Simulation summary

When Ag (Fm-3m) is calculated with EAM (force field), the unit cell volume (4 atoms) is 68.42 Å³ and the volume per atom is 17.10 Å³. We ran LDA on α-Ta and found that its unit cell volume (2 atoms) is 34.38 Å³. When Zr₂AlLiO₆ (P4/mmm, #123) is calculated with PBE, the cell volume is 134.7 Å³ and the number of atoms in the cell is 10. We ran PBEsol on Mg4Ag3Ga (P4/mmm) and found that its conventional cell volume is 143.2 Å³, its number of atoms in the cell is 8 and its volume per atom is 17.90 Å³. When SnLa₂Ge (Pm, #6) is calculated with HISS, the unit cell volume is 117.6 Å³ and the number of formula units Z is 1. When Al₅NbTi₂ (I4/mmm, #139) is calculated with r2SCAN, the conventional cell volume (16 atoms) is 253.9 Å³ and the volume per atom is 15.87 Å³. When anatase-type SnO₂ is calculated with PET-MAD-S 1.6+D3(BJ) (machine-learned potential), the volume of the conventional unit cell is 162.9 Å³ and the number of atoms in the cell is 12. We ran r2SCAN+rVV10 on SnBeAg₂Se₄ (I4̄, #82) and found that its unit cell volume (16 atoms) is 385.8 Å³. When WHf₄ (I4/m, #87) is calculated with PET-OMat-S (machine-learned potential), the volume of the unit cell is 211.1 Å³ and the number of formula units Z is 2. When AlCoMg₁₄O₁₆ (Pmmm, #47) is calculated with r2SCAN+U, the volume of the unit cell is 296.3 Å³ and the number of formula units Z is 1. We ran PBEsol on HfTi3Ge4 (Pmmm) and found that its conventional cell volume (8 atoms) is 130.0 Å³ and its volume per atom is 16.25 Å³. We ran r2SCAN on Cd₂Bi₂O₇ (Fd3̄m, #227) and found that its cell volume V (Z = 8) is 1220 Å³. We ran r2SCAN on Sc5Al (P4/mmm) and found that its cell volume V (6 atoms) is 139.8 Å³. When PdCs₂S₂ (Cmc2₁, #36) is calculated with PBEsol, the cell volume (20 atoms) is 578.7 Å³. When AuCu3-type YSn3 (Pm-3m) is calculated with r2SCAN, the conventional cell volume is 103.5 Å³ and the number of atoms in the cell is 4. When SrGa2GeSiO8 (P21/c) is calculated with r2SCAN, the unit-cell volume is 745.2 Å³ and the number of formula units Z is 4. When In₂SrAs₂ (P6₃/mmc, #194) is calculated with r2SCAN, the cell volume V is 285.2 Å³, the number of formula units Z is 2 and the volume per atom is 28.52 Å³. We ran PET-MAD-S 1.6 (machine-learned potential) on trigonal Ti₂C (R3̄m, #166) and found that its unit-cell volume (hexagonal axes) is 119.3 Å³ and its number of atoms in the cell is 9. When Ni₅PtFeMn (Pmm2, #25) is calculated with PBEsol, the unit cell volume is 91.16 Å³, the number of formula units Z is 1 and the volume per atom is 11.40 Å³. When 1T-TaS₂ (P3̄m1, #164) is calculated with optB88-vdW, the conventional cell volume (Z = 1) is 58.29 Å³ and the volume per atom is 19.43 Å³. We ran r2SCAN+rVV10 on C₄H₆HgN₈S₂ (P2₁/c, #14) and found that its conventional cell volume (42 atoms) is 484.3 Å³ and its volume per atom is 11.53 Å³. We ran r2SCAN+U on CrZn₂O₄ (I4̄2d, #122) and found that its conventional cell volume (28 atoms) is 339.6 Å³. We ran r2SCAN on Pb₂Zr₂Hf₃C₄ (R3̄m, #166) and found that its unit cell volume (hexagonal axes) is 543.2 Å³ and its number of formula units Z is 3. When Rh₃Ir₄ (I4/mmm, #139) is calculated with PBEsol, the volume of the unit cell is 193.7 Å³, the number of formula units Z is 2 and the volume per atom is 13.83 Å³. When Li2Lu2FeO5 (C2/m) is calculated with r2SCAN+U, the unit cell volume (20 atoms) is 221.2 Å³. We ran PBEsol on IrSi (P2₁3, #198) and found that its volume of the unit cell (Z = 4) is 105.8 Å³ and its volume per atom is 13.22 Å³. We ran r2SCAN on Ga₄ScY (Imm2, #44) and found that its cell volume V (12 atoms) is 227.2 Å³. When Ag₂Au₃Ba (P6/mmm, #191) is calculated with vdW-DF2, the volume of the unit cell (Z = 1) is 155.0 Å³ and the volume per atom is 25.84 Å³. When CoNbTa (Fmmm, #69) is calculated with r2SCAN, the volume of the unit cell is 368.4 Å³, the number of atoms in the cell is 24 and the volume per atom is 15.35 Å³. When TiZrPb₂O₆ (P4mm, #99) is calculated with r2SCANh, the cell volume V is 136.9 Å³ and the number of atoms in the cell is 10. We ran HSE06 on SrCaTi2O6 (I-42m) and found that its cell volume is 229.9 Å³ and its number of formula units Z is 2. We ran HSE06 on GaInAg₂S₄ (I4̄, #82) and found that its cell volume is 372.3 Å³ and its number of formula units Z is 2.